Q: What does r²SCAN+D4 give for (As2I4)(NH3) (space group P1)?
A: The volume is 27.9 Å³ per atom.

Task: estimate the r²SCAN, of the electrons alone, at long wavelengths result for defect chalcopyrite HgAl₂Te₄.
Answer: birefringence 0.066 and refractive index 2.878